Simulation summary

| compound | space group | theory | result |
|---|---|---|---|
| MoN4Zr3 | P-6m2, hexagonal | DFT (LDA) | unit-cell volume 88.45 Å³; number of atoms in the cell 8 |
| BiF6KRb2 | R3, rhombohedral | DFT-PBEsol | unit-cell volume (hexagonal axes) 649.5 Å³; number of atoms in the cell 30 |
| lacunar spinel GaNb4S8 | - | MACE-MPA-0 (machine-learned potential) | unit-cell volume (52 atoms) 1032 Å³ |
| Br2Cl4K2Tc | C2/m, monoclinic | r²SCAN+rVV10 | unit-cell volume (Z = 2) 489.4 Å³ |
| antifluorite Mg2Sn | - | optB88-vdW | unit-cell volume (12 atoms) 314.1 Å³ |
| AlFe2GaHf2Ir2 | P-4m2, tetragonal | DFT (r2SCAN) | unit-cell volume 116.2 Å³; number of formula units Z 1 |
| AsNa | P2_1/c, monoclinic | DFT (r2SCAN) | unit-cell volume (16 atoms) 374.6 Å³ |
| KFe(SO4)2·H2O | P2_1/m, monoclinic | r²SCAN+U | unit-cell volume 361.5 Å³; number of atoms in the cell 30 |
| As2Ru3 | P-3m1, trigonal | DFT (r2SCAN) | unit-cell volume 76.42 Å³; number of formula units Z 1 |
| Br5Cs2ISi | I4mm, tetragonal | r²SCAN+rVV10 | unit-cell volume (18 atoms) 618.1 Å³ |
| Ru3Si7 | Im-3m, cubic | DFT-PBEsol | unit-cell volume 579.2 Å³; number of atoms in the cell 40 |
| Ga2GeRh2 | P-3m1, trigonal | DFT-PBEsol | unit-cell volume (Z = 1) 76.95 Å³; volume per atom 15.39 Å³ |